DFT results

Li4PdBr2 (R-3m) by optB86b-vdW => volume of the unit cell (hexagonal axes, Z = 3) 457.0 Å³, volume per atom 21.76 Å³
Sc2InN (P63/mmc) by DFT (PBEsol) => volume of the conventional unit cell 133.8 Å³, number of formula units Z 2
Cr$_{2}$AuS$_{4}$ (Fd-3m) by r2SCAN meta-GGA => cell volume V (56 atoms) 1029 Å³
TiW$_{2}$S$_{6}$ (P-6m2) by r2SCAN+D3(BJ) => cell volume (Z = 1) 169.6 Å³
C6F4Cl2 (P21/c) by PET-MAD-S 1.6+D3(BJ) (machine-learned potential) => conventional cell volume 363.7 Å³, number of atoms in the cell 24
Sc2SbBi (R-3m) by PET-OMat-S (machine-learned potential) => cell volume V (hexagonal axes, 12 atoms) 318.6 Å³, volume per atom 26.55 Å³
Am(CN2)Cl (P21/m) by r2SCAN meta-GGA => cell volume V 150.7 Å³, number of formula units Z 2, volume per atom 15.07 Å³
InAlPAs (Pmc21) by optB88-vdW => unit cell volume 197.7 Å³, number of formula units Z 2, volume per atom 24.71 Å³
AlMo (P4/nmm) by BLYP => volume of the conventional unit cell 63.88 Å³, number of formula units Z 2
VMoSe2Te2 (P-6m2) by rev-vdW-DF2 => unit cell volume 135.9 Å³, number of atoms in the cell 6
Ta$_{3}$K$_{4}$O$_{10}$ (I4/mmm) by r2SCAN meta-GGA => volume of the unit cell 475.3 Å³, number of formula units Z 2
PdHf$_{2}$Sb$_{3}$ (P-4m2) by HISS => cell volume 131.3 Å³, number of formula units Z 1
Mg3CdGe8 (R-3m) by DFT-LDA => cell volume V (hexagonal axes) 746.3 Å³, number of atoms in the cell 36, volume per atom 20.73 Å³
NbTaLi$_{2}$O$_{6}$ (C2/c) by MACE-MPA-0+D3(BJ) (machine-learned potential) => unit-cell volume 478.3 Å³, number of formula units Z 4
Rb$_{3}$PuO$_{4}$(OH)$_{2}$·H$_{2}$O (P2$_{1}$/c) by r2SCAN+U => conventional cell volume 870.0 Å³, number of formula units Z 4
Hg$_{2}$MgSTeSe (Cm) by DFT (PBEsol) => unit cell volume 684.8 Å³, number of atoms in the cell 24, volume per atom 28.54 Å³
Rb2MoPAs (Immm, no. 71) by SevenNet-0 (machine-learned potential) => volume of the conventional unit cell 270.4 Å³, number of atoms in the cell 10
Pd$_{5}$YMgAs$_{2}$ (P4/mmm) by r2SCAN meta-GGA => unit cell volume 152.6 Å³, number of formula units Z 1
Sn$_{2}$Au$_{3}$Sb$_{2}$ (P-1) by r2SCAN meta-GGA => unit cell volume (7 atoms) 170.9 Å³, volume per atom 24.42 Å³
Si$_{2}$GeC (P6$_{3}$mc) by DFT (PBE) => cell volume V (8 atoms) 123.9 Å³
VH$_{2}$P$_{3}$O$_{10}$ (P2$_{1}$/c) by r2SCAN+U => cell volume V (64 atoms) 747.5 Å³
Li$_{7}$O$_{2}$Cl$_{3}$ (I4/mmm) by r2SCAN meta-GGA => conventional cell volume (Z = 2) 299.0 Å³
MoSnSr$_{2}$O$_{6}$ (P2$_{1}$/c) by r2SCAN meta-GGA => unit cell volume (20 atoms) 261.6 Å³, volume per atom 13.08 Å³
PtSc$_{2}$Ge (Fm-3m) by r2SCAN meta-GGA => volume of the conventional unit cell (Z = 4) 294.1 Å³, volume per atom 18.38 Å³
Zr$_{2}$HfS$_{3}$ (R32) by DFT (PBE) => conventional cell volume (hexagonal axes, 18 atoms) 317.7 Å³
NaK$_{2}$H$_{2}$F (Cmcm) by MS0 => volume of the unit cell 444.1 Å³, number of atoms in the cell 24
PbCdF$_{6}$ (R-3) by DFT-LDA => volume of the unit cell (hexagonal axes) 323.9 Å³, number of formula units Z 3, volume per atom 13.49 Å³
CsNaCdS2 (I-4m2) by LDA+U => unit-cell volume 254.8 Å³, number of atoms in the cell 10
CdAgTlS$_{2}$ (P2/c) by DFT (PBEsol) => cell volume V 247.9 Å³, number of atoms in the cell 10
HfZr3N4 (P-3m1) by r2SCAN meta-GGA => cell volume V 95.84 Å³, number of atoms in the cell 8
Au2ZnSnS4 (I-42m, no. 121) by r2SCAN meta-GGA => cell volume 361.5 Å³, number of formula units Z 2
PtCs$_{2}$ (P4$_{2}$/mnm) by DFT (PBE) => cell volume V (Z = 2) 330.1 Å³, volume per atom 55.02 Å³